Simulation summary

Q: What does r2SCAN+rVV10 give for tetragonal Sr₈AgBi₅ (No. 82)?
A: The electric field gradient Vzz at Ag is -1.53 ×10²¹ V/m² and the electric field gradient asymmetry η at the silver nucleus is 0.00.

Q: What does r2SCAN+rVV10 give for the Mo(110)/rutile-structured TiO₂(101) interface?
A: The separation between the metal and substrate slabs is 1.46 Å.

Q: What does DFT-r2SCAN give for the (010) surface of YNiGe2 (Cmcm) (ending in Ge over Y)?
A: The E_vac − EF is 4.79 eV.

Q: What does DFT-PBEsol give for rhombohedral IGZO (No. 160) (-3% (0001) biaxial strain, out-of-plane dimension fixed)?
A: The E(ε) − E(0) is 30.55 meV per atom and the average in-plane stress (σxx + σyy)/2 (tensile > 0) is -14.00 GPa.

Q: What does DFT-r2SCAN give for hexagonal Y₂CuAuO₄ (No. 187)?
A: The rate of change of the band gap with pressure is 0.5 meV/GPa, the theoretical change in band gap per unit volumetric strain is -0.06 eV, the theoretical aV (lowest direct gap) is 0.04 eV and the hydrostatic bulk modulus is 122 GPa.

Task: estimate the DFT-r2SCAN result for monoclinic FrZnH₃ (No. 14).
Answer: energy above the hull (EAH) 0.0 meV per atom, density 4.59 g/cm3 and formation enthalpy with spin-orbit coupling -0.216 eV/atom

Q: What does DFT-r2SCAN give for cubic TiMoMn₄ (No. 216)?
A: The dNN(Mn–Mn) is 2.45 Å, the shortest Mo–Mn bond length is 2.88 Å and the shortest Ti–Mn bond length is 2.88 Å.

Q: What does DFT-r2SCAN give for tetragonal Hf₅NbSi₄ (No. 83)?
A: The electronic DOS at the Fermi energy is 0.52 per eV per atom.